formula, symmetry, method, result
cubic Hf3N4, I-43d, r2SCAN, unit-cell volume (Z = 4) 301.8 Å³
Rb2MgBr2Cl2, "I4/mmm, #139", LDA, unit-cell volume (Z = 2) 391.7 Å³
BaBF5, "Pmn2_1, #31", HSE06, unit-cell volume (Z = 2) 195.1 Å³
Li3PbBi3ZnCl16, "P-4, #81", r2SCAN, unit-cell volume 584.2 Å³; number of formula units Z 1